Compound & Symmetry & System & Method & Magnetic moment [μB per atom] \\
\hline
FeNiSb4 & P2_1/c & - & r2SCAN & 0.00 \\
Li2Be2S3 & R-3m & - & HSE06+D3 & 0.00 \\
Mn3AsO8 & P6_3mc & - & r2SCAN+U & 0.83 \\
VCoRhGe & I-4m2 & - & r2SCAN & 0.25 \\
Mn3GaN & Pm-3m & - & r2SCAN & 0.70 \\
Tl3Cr2VSe6 & C2/m & - & r2SCAN & 0.68 \\
ScHf6N & C2/c & - & r2SCAN & 0.00 \\
Na4Ce3YS8 & R-3m & - & r2SCAN & 0.19 \\
La3Pd3Se4 & I-43d & - & r2SCAN & 0.00 \\
ZrCo12B6 & R-3m & - & r2SCAN & 0.49 \\
LaFeGeSi & P2_1/m & - & r2SCAN & 0.00 \\
MnAsTe & P21/c & - & r2SCAN & 1.33 \\
Ni2CoPb & F-43m & on the lattice of Ni2CoSn & AM05 & 0.00 \\
TlEuMo2O8 & Pbcn & - & r2SCAN & 0.50 \\
Cs3Ag2CuF9 & P-3m1 & - & r2SCAN & 0.07 \\
MnSnF4 & C2/c & - & r2SCAN+U & 0.00 \\